We ran DFT (r2SCAN) on YRuB in P-6m2 and found that its colour CIELAB (L*) is 77, its colour CIELAB (a*) is 5, its colour CIELAB (b*) is -4 and its colour CIELAB (C*) is 7.

We ran r²SCAN+rVV10 on Ba2SrSn2As4 in C2/m and found that its colour CIELAB (L*) is 68, its colour CIELAB (a*) is 2, its colour CIELAB (b*) is -1 and its colour CIELAB (C*) is 2.

We ran DFT (r2SCAN) on Sr2PdAl3 in R-3m and found that its colour CIELAB (L*) is 84, its colour CIELAB (a*) is -1, its colour CIELAB (b*) is 9 and its colour CIELAB (C*) is 9.

We ran r²SCAN+rVV10 on Cu2ScTe3 in P21/m and found that its colour CIELAB (L*) is 62, its colour CIELAB (a*) is -1, its colour CIELAB (b*) is -6 and its colour CIELAB (C*) is 6.

When BaTa4O6 in P4/mmm is calculated with DFT (r2SCAN), the colour CIELAB (L*) is 68, the colour CIELAB (a*) is -2, the colour CIELAB (b*) is 0.00 and the colour CIELAB (C*) is 2.

We ran DFT (r2SCAN) on Zr3Fe2Co in Cmmm and found that its colour CIELAB (L*) is 77, its colour CIELAB (a*) is -1, its colour CIELAB (b*) is 2 and its colour CIELAB (C*) is 2.

When Zr2TiC3 in P-3m1 is calculated with DFT (r2SCAN), the colour CIELAB (L*) is 72, the colour CIELAB (a*) is 1, the colour CIELAB (b*) is 3 and the colour CIELAB (C*) is 4.

We ran DFT (r2SCAN) on YScZn2Sn2 in P63/mmc and found that its colour CIELAB (L*) is 77, its colour CIELAB (a*) is 1, its colour CIELAB (b*) is 4 and its colour CIELAB (C*) is 4.

When LaNiCu2 in R3m is calculated with DFT (r2SCAN), the colour CIELAB (L*) is 80, the colour CIELAB (a*) is 0.00, the colour CIELAB (b*) is 4 and the colour CIELAB (C*) is 4.

When Ca2La3Ni2 in C2/m is calculated with DFT (r2SCAN), the colour CIELAB (L*) is 80, the colour CIELAB (a*) is 0.00, the colour CIELAB (b*) is 2 and the colour CIELAB (C*) is 2.

When face-centered cubic gadolinium is calculated with DFT (r2SCAN), the colour CIELAB (L*) is 74, the colour CIELAB (a*) is -1, the colour CIELAB (b*) is 1 and the colour CIELAB (C*) is 1.

We ran DFT (r2SCAN) on Sr2Rh3AuSn4 in P-4m2 and found that its colour CIELAB (L*) is 79, its colour CIELAB (a*) is 1, its colour CIELAB (b*) is 8 and its colour CIELAB (C*) is 8.

We ran DFT (r2SCAN) on SrMg2Rh in Cmcm and found that its colour CIELAB (L*) is 82, its colour CIELAB (a*) is 0.00, its colour CIELAB (b*) is 2 and its colour CIELAB (C*) is 2.

We ran DFT (r2SCAN) on CaMg8Pd4 in I4/mmm and found that its colour CIELAB (L*) is 89, its colour CIELAB (a*) is -2, its colour CIELAB (b*) is 9 and its colour CIELAB (C*) is 9.

We ran DFT (r2SCAN) on La3PdAg2 in Cmmm and found that its colour CIELAB (L*) is 76, its colour CIELAB (a*) is -10, its colour CIELAB (b*) is 1 and its colour CIELAB (C*) is 10.

We ran DFT (r2SCAN) on WMo2Ru5 in Fmm2 and found that its colour CIELAB (L*) is 84, its colour CIELAB (a*) is 0.00, its colour CIELAB (b*) is -1 and its colour CIELAB (C*) is 1.

We ran DFT (r2SCAN) on LiCo5Al6 in Cmmm and found that its colour CIELAB (L*) is 73, its colour CIELAB (a*) is 4, its colour CIELAB (b*) is 12 and its colour CIELAB (C*) is 13.

We ran DFT (r2SCAN) on Sc5Ge3S in P63/mcm and found that its colour CIELAB (L*) is 75, its colour CIELAB (a*) is -1, its colour CIELAB (b*) is 3 and its colour CIELAB (C*) is 3.

We ran DFT (r2SCAN) on Li3Rh2Zn in Fddd and found that its colour CIELAB (L*) is 81, its colour CIELAB (a*) is -2, its colour CIELAB (b*) is 0.00 and its colour CIELAB (C*) is 2.

We ran DFT (r2SCAN) on Li3Pd3Al2 in R3m and found that its colour CIELAB (L*) is 87, its colour CIELAB (a*) is 3, its colour CIELAB (b*) is 9 and its colour CIELAB (C*) is 10.

When SrLa2MgCo in P4/mmm is calculated with DFT (r2SCAN), the colour CIELAB (L*) is 78, the colour CIELAB (a*) is 1, the colour CIELAB (b*) is 0.00 and the colour CIELAB (C*) is 1.

When Hf2Au6Zn in C2/m is calculated with DFT (r2SCAN), the colour CIELAB (L*) is 75, the colour CIELAB (a*) is 0.00, the colour CIELAB (b*) is -1 and the colour CIELAB (C*) is 1.

We ran DFT (r2SCAN) on Sr2CuAu3Al4 in P-4m2 and found that its colour CIELAB (L*) is 85, its colour CIELAB (a*) is -1, its colour CIELAB (b*) is 0.00 and its colour CIELAB (C*) is 1.

We ran DFT (r2SCAN) on HfZrCo2 in P4/mmm and found that its colour CIELAB (L*) is 72, its colour CIELAB (a*) is 2, its colour CIELAB (b*) is -5 and its colour CIELAB (C*) is 6.

We ran DFT (r2SCAN) on Mg4PtZn3 in P4/mmm and found that its colour CIELAB (L*) is 93, its colour CIELAB (a*) is 1, its colour CIELAB (b*) is 2 and its colour CIELAB (C*) is 2.

We ran DFT (r2SCAN) on ThPtSi in I41md and found that its colour CIELAB (L*) is 71, its colour CIELAB (a*) is -1, its colour CIELAB (b*) is 1 and its colour CIELAB (C*) is 2.

When LaCuAs in P63/mmc is calculated with DFT (r2SCAN), the colour CIELAB (L*) is 73, the colour CIELAB (a*) is -2, the colour CIELAB (b*) is 9 and the colour CIELAB (C*) is 9.

We ran DFT (r2SCAN) on Cr2MnFeN in P4/mmm and found that its colour CIELAB (L*) is 77, its colour CIELAB (a*) is -3, its colour CIELAB (b*) is 2 and its colour CIELAB (C*) is 3.

When LaPtAu in Pmma is calculated with DFT (r2SCAN), the colour CIELAB (L*) is 71, the colour CIELAB (a*) is 5, the colour CIELAB (b*) is -1 and the colour CIELAB (C*) is 5.

We ran DFT (r2SCAN) on Pd4Al3Ge in R3 and found that its colour CIELAB (L*) is 80, its colour CIELAB (a*) is 0.00, its colour CIELAB (b*) is 9 and its colour CIELAB (C*) is 9.

We ran DFT (r2SCAN) on Ca3Ni7Zn2 in R-3m and found that its colour CIELAB (L*) is 81, its colour CIELAB (a*) is -2, its colour CIELAB (b*) is 9 and its colour CIELAB (C*) is 9.

When BaYbAsBr in R3m is calculated with r²SCAN+rVV10, the colour CIELAB (L*) is 55, the colour CIELAB (a*) is -1, the colour CIELAB (b*) is 0.00 and the colour CIELAB (C*) is 1.